crystal; symmetry; system; method; remark; substitution energy [eV]
monoclinic Al2Ga4As5Sb; #6; germanium-for-antimony substitution (Ge_Sb), on 1 of 4 sublattice sites; PBEsol+D3(BJ); doubtful: it includes the strain energy of another functional's geometry; 0.56
rhombohedral ordered Ga0.5Al0.5P0.5Sb0.5; #160; selenium-for-phosphorus substitution (Se_P), on 1 of 7 sublattice sites; GGA-PBEsol; -; 0.01
Hg5In2Te8; I-4m2; Ga substituting for Hg (site 1 of 2), 1 in 10; PET-MAD-S 1.6 (machine-learned potential); -; -0.57
cubic Co3Fe5; #229; nickel-for-cobalt substitution (Ni_Co), on 1 of 12 sublattice sites; AM05; doubtful: it includes the strain energy of another functional's geometry; 0.31